Calculations on Sn(SH)I (space group C2/m) with r2SCAN+rVV10 yield a hole effective mass along the b axis of 0.81 m₀, a hole eff. mass (2° from c) of 1.3 m₀ and a valence-band hole effective mass at an angle of 2° to the reciprocal axis a* of 2.8 m₀.
With r²SCAN, we obtain for samsonite (Ag₄MnSb₂S₆) a valence-band hole effective mass at an angle of 3° to the reciprocal axis c* of 1.3 m₀, a hole effective mass along the b axis of 3.1 m₀ and a hole band mass in a direction inclined at 3° to [100] of 4.8 m₀.
Calculations on TlCaO₂Br (space group P2₁/m, No. 11) with r²SCAN yield a hole effective mass along the b axis of 1.8 m₀, a hole eff. mass (2° from [101]) of 3.1 m₀ and a hole eff. mass (9° from [10−1]) of 4.2 m₀.
With r2SCAN+rVV10, we obtain for K₂ZnSe₂ (space group Ibam, No. 72) a hole effective mass along [100] of 2.2 m₀, a hole effective mass along the b axis of 2.6 m₀ and a hole mass parallel to the c-axis of 4.6 m₀.
With r²SCAN, we obtain for LaAuOSe (space group Cmme, No. 67) a hole effective mass along [100] of 0.22 m₀, a hole effective mass along the b axis of 0.37 m₀ and a hole mass parallel to the c-axis of 1.7 m₀.
With r2SCAN+rVV10, we obtain for C₁₀H₁₆O₃ (space group P2₁, No. 4) a hole band mass in a direction inclined at 11° to [100] of 49 m₀.
With r2SCAN+rVV10, we obtain for CH3ON5 (space group Cc) a hole eff. mass (9° from c) of 7.5 m₀, a valence-band hole effective mass at an angle of 9° to the reciprocal axis a* of 9.5 m₀ and a hole effective mass along the b axis of 13 m₀.
With r²SCAN, we obtain for jalpaite Ag₃CuS₂ a mh (∥ ab) of 0.49 m₀ and a hole mass parallel to the c-axis of 4.5 m₀.
With r2SCAN+rVV10, we obtain for RbGeP (space group Cm, No. 8) a valence-band hole effective mass at an angle of 12° to the reciprocal axis c* of 2.6 m₀, a hole effective mass along the b axis of 7.4 m₀ and a hole band mass in a direction inclined at 12° to [100] of 7.5 m₀.
With r²SCAN, we obtain for Sr₂AmTaO₆ (space group P2₁/c, No. 14) a hole effective mass along the b axis of 4.3 m₀, a hole eff. mass (4° from [10−1]) of 6.6 m₀ and a valence-band hole effective mass at an angle of 23° to the reciprocal axis a* of 8.7 m₀.
With r²SCAN, we obtain for SrIrSbO₆ (space group P-31c, No. 163) a mh (∥ ab) of 1.3 m₀.
With r²SCAN, we obtain for ordered Sn₀.₅Ge₀.₅F₃ (space group C2/c, No. 15) a hole band mass in a direction inclined at 8° to [100] of 3.1 m₀, a hole effective mass along the b axis of 12 m₀ and a valence-band hole effective mass at an angle of 8° to the reciprocal axis c* of 13 m₀.
Calculations on Fe2V4O13 (space group P21/c) with r2SCAN+U yield a hole effective mass along the b axis of 5.9 m₀, a hole band mass in a direction inclined at 5° to [100] of 14 m₀ and a valence-band hole effective mass at an angle of 5° to the reciprocal axis c* of 28 m₀.
Calculations on Cs₂Pu₃O₈(SeO₃)₂ (space group P-1, No. 2) with r²SCAN yield a valence-band hole effective mass at an angle of 17° to the reciprocal axis a* of 4.0 m₀ and a hole eff. mass (13° from [1−1−1]) of 7.5 m₀.
With r2SCAN+U, we obtain for TlFePaO5 (space group P-1) a hole effective mass along the b axis of 2.4 m₀, a valence-band hole effective mass at an angle of 10° to the reciprocal axis a* of 16 m₀ and a valence-band hole effective mass at an angle of 10° to the reciprocal axis c* of 42 m₀.
Calculations on K₂VTe₃ (space group P-1, No. 2) with r2SCAN+rVV10 yield a valence-band hole effective mass at an angle of 15° to the reciprocal axis a* of 3.6 m₀, a hole eff. mass (14° from [011]) of 6.6 m₀ and a hole effective mass at 20° from the normal to the ac plane of 11 m₀.